Calculated properties

fergusonite YNbO4 [No. 15]; r2SCAN; volume of the unit cell 295.3 Å³; number of atoms in the cell 24
K2CrF6 [No. 139]; r²SCAN+rVV10; volume of the unit cell 519.1 Å³; number of atoms in the cell 36; volume per atom 14.42 Å³